Computed values

According to r2SCAN, CaIrGe3 (No. 107) has a unit cell volume of 194.9 Å³ and a number of formula units Z of 2. According to PET-MAD-S 1.6 (machine-learned potential), YRe2 (No. 194) has a unit cell volume (12 atoms) of 226.0 Å³ and a volume per atom of 18.83 Å³. At the r2SCAN level, La2Be2ZrO7 (No. 113) shows a unit cell volume of 311.8 Å³ and a number of atoms in the cell of 24. According to HSE06, YSn3N4 (No. 194) has a unit cell volume (Z = 2) of 229.8 Å³. At the r2SCAN level, TiRhPdSn (No. 119) shows a unit cell volume (8 atoms) of 127.8 Å³. According to r2SCAN, Cd3Zn2Se4Te (No. 44) has a unit cell volume of 545.7 Å³, a number of formula units Z of 2 and a volume per atom of 27.28 Å³. According to MACE-MPA-0 (machine-learned potential), La2Sb (No. 139) has a unit cell volume (12 atoms) of 394.3 Å³ and a volume per atom of 32.86 Å³. At the HSE06 level, Gd8W9Mo3O48 (R3) shows a unit cell volume (hexagonal axes) of 4733 Å³, a number of atoms in the cell of 204 and a volume per atom of 23.20 Å³.